Computed values

Formula, Space group, Functional, Remark, Total spin moment [μB/formula unit]
rutile TiO2, #136, DFT-r2SCAN, -, 0.00
Ba2RuCl6, #225, r2SCAN+rVV10, -, 0.00
Nb4S9, #160, r2SCAN+rVV10, the magnetic order is undecided, 0.00
MnPt14Ga, Amm2, DFT-r2SCAN, -, 0.00
AgCdVO4, I-4, DFT-r2SCAN, -, 0.00
MnFeCo, #62, DFT-r2SCAN, -, 8.02
(Se3S3)(Cl2)3, #1, r2SCAN+D4, -, 0.00
ScAsO4, P2/c, DFT-PBE, -, 0.00
spinel ZnCr2S4, #227, B3LYP, -, 6.00
Pb31TcSe32, I4/mmm, r2SCAN+rVV10, -, 0.00
K4BaI5, #129, DFT-r2SCAN, -, 0.99
K3Mn2O2F7, #15, DFT-r2SCAN, another spin order may be lower, 6.01